Computed values

formula & space group & method & average distance from Ca to its 16 nearest neighbors [Å] \\
\hline
SrCaGa₈ & No. 65 & DFT-PBEsol & 3.370 \\